First-principles data

Q: What does r2SCAN give for tetragonal ScSbSe(110) surface (space group P4/nmm) (10.7-Å-thick slab) (remark: doubtful)?
A: The vacuum work function is 3.67 eV.

Q: What does LDA give for the (100) surface of Ag4Zn5 (space group I4/mmm) (8.2 Å film)?
A: The vacuum work function is 4.00 eV.